First-principles data

compound & symmetry & method & ⟨ε$_{2}$^inter⟩ (800–2500 nm) \\
\hline
Mg-Pd-In compound MgPd$_{2}$In & P4/mmm & DFT (r2SCAN) & 15 \\
La3N2 & P-3m1 & r2SCAN+rVV10 & 18 \\
Zr5Ga2Se2 & Cmce & DFT (r2SCAN) & 37 \\
neptunium selenide (Np$_{2}$Se$_{5}$) & P4$_{2}$/nmc & DFT (r2SCAN) & 14 \\
Hf$_{3}$SiN & Cmcm & DFT (r2SCAN) & 31 \\
Zr-Au compound ZrAu$_{5}$ & C2/m & DFT (r2SCAN) & 28 \\
Ca2AgAl4Si3 & P-4m2 & DFT (r2SCAN) & 24 \\
La-Ir-In compound La$_{3}$IrIn$_{5}$ & P$\bar{6}$2m & DFT (r2SCAN) & 27 \\
Zr3Ir2PdIn2Al & Amm2 & DFT (r2SCAN) & 26 \\
CuAsTe & C2/m & DFT (r2SCAN) & 16 \\
strontium lanthanum platinum arsenide (SrLaPt$_{2}$As$_{2}$) & P$\bar{3}$m1 & DFT (r2SCAN) & 19 \\
HfIrAuZn & I-4m2 & DFT (r2SCAN) & 40 \\
Ca-Mg-Pt-Zn compound Ca$_{2}$MgPt$_{4}$Zn$_{3}$ & P$\bar{4}$m2 & DFT (r2SCAN) & 39 \\
Ti-Al compound Ti$_{5}$Al$_{11}$ & P4mm & DFT (r2SCAN) & 36 \\
Ca-Pd-Pt-Sn compound Ca$_{2}$PdPt$_{4}$Sn$_{3}$ & P$\bar{4}$m2 & DFT (r2SCAN) & 38 \\
V4Ga2N & I41/amd & DFT (r2SCAN) & 44 \\
hafnium titanium arsenide (HfTiAs$_{2}$) & P$\bar{3}$m1 & DFT (r2SCAN) & 37 \\
Pd4AgTe & P21/m & DFT (r2SCAN) & 40 \\
niobium aluminum nitride (Nb$_{3}$AlN) & Cmcm & DFT (r2SCAN) & 36 \\
Ti2Ru5SiB2 & P4/mbm & DFT (r2SCAN) & 20 \\
W-Pd-Pt compound WPdPt$_{2}$ & P4/mmm & DFT (r2SCAN) & 43 \\
Cu-Au-Zn compound Cu$_{4}$Au$_{3}$Zn$_{4}$ & Immm & DFT (r2SCAN) & 22 \\
Er2Mg3Ru & P4/mmm & DFT (r2SCAN) & 34 \\
calcium lanthanum phosphide (CaLa$_{5}$P$_{6}$) & C2/m & r2SCAN+rVV10 & 7.2 \\